First-principles data

| crystal | symmetry | method | result |
|---|---|---|---|
| orthorhombic CdI3Na | Fmmm | DFT-HSE06 | unit cell volume (Z = 8) 2597 Å³; volume per atom 64.92 Å³ |
| Chevrel-phase Mo6PbS8 | - | DFT-r2SCAN | unit cell volume (hexagonal axes) 864.0 Å³; number of formula units Z 3 |
| orthorhombic Ga5InN6 | Pmc21 | DFT-r2SCAN | unit cell volume 288.0 Å³; number of atoms in the cell 24 |
| hexagonal BiLi3 | P63/mmc | vdW-DF-C09 | unit cell volume 170.0 Å³; number of atoms in the cell 8; volume per atom 21.25 Å³ |
| cubic IrPTi | F-43m | DFT-r2SCAN | unit cell volume 192.5 Å³; number of formula units Z 4 |
| RbBeUS4 | P21/m | DFT-r2SCAN | unit cell volume 331.0 Å³; number of formula units Z 2 |
| tetragonal FeLa3Sn | P4mm | DFT-r2SCAN | unit cell volume (Z = 1) 144.0 Å³ |
| orthorhombic Se6TeZn7 | Imm2 | DFT-HSE06 | unit cell volume (28 atoms) 670.4 Å³ |
| orthorhombic Ga2Mg2N5P | Pca21 | r2SCAN+rVV10 | unit cell volume 881.6 Å³; number of atoms in the cell 80 |
| monoclinic F7K2Th | C2/c | DFT-r2SCAN | unit cell volume 618.8 Å³; number of atoms in the cell 40; volume per atom 15.47 Å³ |
| tetragonal Cu2PbS4Zn | I-4 | PET-OMat-S (machine-learned potential) | unit cell volume 338.6 Å³; number of formula units Z 2 |
| rhombohedral AlBa2S6Ta | R-3m | DFT-r2SCAN | unit cell volume (hexagonal axes) 1384 Å³; number of atoms in the cell 60; volume per atom 23.06 Å³ |